DFT results

Formula, Symmetry, System, Functional, Remark, Result
BaP2, #12, -, r²SCAN+rVV10, -, main component Vzz of the EFG tensor at Ba -5.47 ×10²¹ V/m²; asymmetry parameter of the electric field gradient at Ba 0.13; Ba quadrupolar coupling constant CQ (absolute value) 31.2 MHz; position of the highest-frequency peak in the barium NQR spectrum 15.7 MHz
K4Np3S8, #166, -, r²SCAN+rVV10, -, m*_DOS (electrons) 19 m₀; effective density of states in the conduction band at room temperature 2.1e+21 cm^-3; energy separation to the next conduction band of the same spin 0.01 eV; valence-band hole effective mass 10 m₀; valence-band density-of-states effective mass 5.7 m₀; effective density of states at the valence band edge at room temperature 3.4e+20 cm^-3
selenium(IV) oxide, #15, -, PET-OMat-S+D3(BJ) (machine-learned potential), without LO-TO splitting, ω_max(Γ) 707 cm-1
ordered Sr0.5Ca0.5Te, #166, -, r²SCAN+rVV10, -, √⟨u²⟩ per Cartesian component for Sr at 0 K 0.045 angstrom; √⟨u²⟩ per Cartesian component for Ca at 0 K 0.055 angstrom; √⟨u²⟩ per Cartesian component for Te at 0 K 0.041 angstrom
Ba4GaBi8, #25, -, r²SCAN+rVV10, -, DOS at the Fermi level 0.38 per eV per atom
MgTeO4, #13, Mg self-interstitial, r²SCAN with HSE06 band edges, further charges may be stable, "zero-phonon energy for hole capture at a centre of charge 0 2.80 eV; relaxation energy for hole capture in charge state 0 0.94 eV; ⟨ħω⟩ (h⁺ capture, initial q = 0) 68 meV; Huang–Rhys factor S (lower bound, hole capture, q = 0) 13.8; classical activation energy for non-radiative capture of a hole by the defect with charge 0 0.92 eV; emission peak energy for radiative hole capture in charge state 0 1.86 eV"
Sr3Ni2O5, #71, -, DFT-HSE06, -, HSE06 BTE lattice thermal conductivity κL in the best-conducting direction at room temperature 9.89 W/m-K
Ti5S8, #6, -, r²SCAN+rVV10, -, DOS at the Fermi level 0.46 per eV per atom
KLuTe2, #166, -, DFT-PBEsol, -, theoretical density 5.857 g/cm³; mean NN distance 3.130 angstrom; unit-cell edge length a 4.353 angstrom; c-axis lattice parameter 24.32 angstrom; average of the 6 shortest interatomic distances from the Lu site 3.020 angstrom
Sc4SiSe2S, P2/m, -, DFT-r2SCAN, -, "optical dielectric constant (real part, 633 nm) 4.9; absorptive part ε2 of the complex permittivity for 633 nm light 9.1"
TaNbNi2B2, Amm2, -, DFT-r2SCAN, -, interband contribution to ε2 at 3 eV 20; interband contribution to ε2 at 5 eV 10
CuC32N8Cl16, #12, -, r²SCAN+rVV10, -, electron effective mass m* 6.00 m₀